Calculated properties

| formula | symmetry | functional | result |
|---|---|---|---|
| Br2 Cu1 F1 Ta1 | Pmmm | PBEsol | cell volume V 102.2 Å³; number of atoms in the cell 5 |
| PdAuSn4 | P4/mmm | WC | cell volume V (Z = 1) 141.9 Å³ |